First-principles data

NiBaSb (P2$_1$3), (001) slab, t$_{film}$ = 13.6 Å
functional: HISS
remark: doubtful: it includes the strain energy of another functional's geometry
surface energy: 0.6 J/m2

AgLaMgP$_2$ (P3m1)
functional: DFT-PBEsol
static dielectric constant: 21

KMgIrH6 (P3m1)
functional: DFT-r2SCAN
volume: 17 Å³/atom

CuRhZrSi$_2$ (I$\bar{4}$m2), neutral zirconium-on-copper antisite, 25 atoms/cell
functional: DFT-r2SCAN
mean outward shift of the defect site's first shell of neighbours: 0.102 Å
largest shift of a host atom: 0.197 Å

Li4Zn3S5 (I-4m2), (101) surface
functional: DFT-r2SCAN
remark: may be polar
surface energy: 0.6 J/m2

SrSi$_{0.375}$Ge$_{0.625}$O$_3$ (C2/c), disordered solid solution
functional: DFT-HSE06
calculated band gap: 5.5 eV

CuSn2GaO4 (C2/m)
functional: optB88-vdW
formation energy: -1.4 eV/atom

NbAlO$_4$ (I4$_1$md), substitutional germanium on the aluminum site, sublattice concentration 1/6
functional: DFT-PBEsol
remark: doubtful
net spin moment of the cell: 0.341 μB
largest spin moment on one atom: 0.079 μB